Computed values

With r2SCAN+U+rVV10, we obtain for Ta5F19 (P3) (no spin) a mean atomic volume of 18.0 A^3/atom.
With r²SCAN, we obtain for trigonal Ba<sub>8</sub>Ta<sub>7</sub>O<sub>24</sub> (barium tantalum oxide) (P-3m1) a mean atomic volume of 14.1 A^3/atom.
With r²SCAN, we obtain for Bi15InNb16O64 (P1) a mean atomic volume of 13.6 A^3/atom.
With r²SCAN, we obtain for SrMgIn3 (I-4m2) a mean atomic volume of 27.9 A^3/atom.